Computed values

crystal; symmetry; system; theory; calculated cell absorber Eg [eV]
SbI₂Cl; P1̄; light: 405, lifetime: 1, gap: HSE06, bands: semilocal; HSE06, with r2SCAN's spin-orbit correction; 2.62